formula & symmetry & functional & result \\
\hline
AgPdP & F-43m & MACE-MPA-0 (machine-learned potential) & conventional cell volume 206.4 Å³; number of formula units Z 4 \\
TiHf3C3N & R3m & SevenNet-0 (machine-learned potential) & volume of the conventional unit cell (hexagonal axes) 282.5 Å³; number of atoms in the cell 24 \\
CsRb$_3$H$_4$Po$_4$ & Imm2 & r²SCAN & unit cell volume 840.7 Å³; number of formula units Z 2 \\
TiTaCN & P4/mmm & MACE-MPA-0 (machine-learned potential) & unit cell volume 41.34 Å³; number of formula units Z 1 \\
Ba2SiO4 & I4/mmm & GGA-PBEsol & unit-cell volume 193.9 Å³; number of formula units Z 2 \\
FeCoPt3Ni4 & Cm & r²SCAN & cell volume 225.0 Å³; number of formula units Z 2 \\
InGaN$_2$ & R-3m & LAK & volume of the unit cell (hexagonal axes, 12 atoms) 135.2 Å³; volume per atom 11.26 Å³ \\
KNaCdSnS$_4$ & I-4 & revPBE0+SOC & unit cell volume 455.0 Å³; number of formula units Z 2; volume per atom 28.44 Å³ \\
L12 Ag$_3$Au & Pm-3m & revPBE & cell volume (Z = 1) 73.27 Å³ \\
Ti2W2GeSi & P4mm & r²SCAN & unit cell volume (6 atoms) 95.13 Å³ \\
TaNb$_2$AlB$_8$ & P6/mmm & r²SCAN & unit cell volume (12 atoms) 108.7 Å³ \\
InAlSb2 & P3m1 & sX-LDA & cell volume (4 atoms) 122.9 Å³ \\
fluorite-type tin dioxide & Fm-3m & LAK & unit cell volume (Z = 4) 131.6 Å³ \\
Sr$_2$SnS$_5$ & P2$_1$2$_1$2 & HSE & cell volume V (Z = 4) 761.9 Å³ \\
LaPtI & P-3m1 & HSE06+D3 & conventional cell volume (Z = 2) 196.2 Å³; volume per atom 32.70 Å³ \\
Li2MgCdHfO5 & C2 & r²SCAN & cell volume V 427.6 Å³; number of formula units Z 4; volume per atom 10.69 Å³ \\
wurtzite GaAs & P63mc & r²SCAN & cell volume V 91.00 Å³; number of atoms in the cell 4 \\
Au$_4$ZnCd$_3$ & R-3m & GGA-PBEsol & cell volume V (hexagonal axes) 423.9 Å³; number of atoms in the cell 24 \\
Rb$_3$Bi$_2$CuS$_5$ & P2/c & r2SCANh & unit cell volume (Z = 2) 640.2 Å³; volume per atom 29.10 Å³ \\
RbAgPb2Br6 & R3 & r2SCAN+rVV10 & unit cell volume (hexagonal axes, 30 atoms) 1052 Å³ \\
Sc(SO$_4$)Br & C2/c & r2SCAN+rVV10 & unit cell volume 452.5 Å³; number of atoms in the cell 28 \\
Cd$_4$SSe$_2$Te & R3m & GGA-PBEsol & unit cell volume (hexagonal axes) 690.1 Å³; number of formula units Z 3 \\
AgLa$_2$ & P4/mmm & r2SCAN+D3(BJ) & volume of the conventional unit cell 179.1 Å³; number of formula units Z 2 \\
ditungsten nitride & I4$_1$/amd & GGA-PBEsol & unit cell volume 143.3 Å³; number of atoms in the cell 12; volume per atom 11.94 Å³ \\
Mg$_2$Zn$_{22}$S$_{23}$ & Pm & r²SCAN & cell volume V (47 atoms) 933.4 Å³ \\
CuGe$_2$O$_5$ & Pmma & r²SCAN & volume of the conventional unit cell (Z = 2) 156.0 Å³ \\
La4Mg3Al & R-3m & r²SCAN & unit-cell volume (hexagonal axes, Z = 3) 728.2 Å³; volume per atom 30.34 Å³ \\
W$_3$TiRh$_2$ & Fmm2 & GGA-PBEsol & unit cell volume 370.9 Å³; number of formula units Z 4 \\
Ba$_2$PrSbO$_6$ & Fm-3m & r²SCAN & volume of the unit cell (Z = 4) 644.8 Å³ \\
MgLaGe$_2$ & P4/mmm & GGA-PBEsol & cell volume V (Z = 1) 88.61 Å³; volume per atom 22.15 Å³ \\
Sr$_3$Sb$_2$O$_6$ & R-3 & r²SCAN & unit-cell volume (hexagonal axes, 33 atoms) 577.5 Å³; volume per atom 17.50 Å³ \\
BaSrCa$_2$Sb$_2$O & I4mm & r2SCAN+rVV10 & volume of the unit cell 403.3 Å³; number of formula units Z 2 \\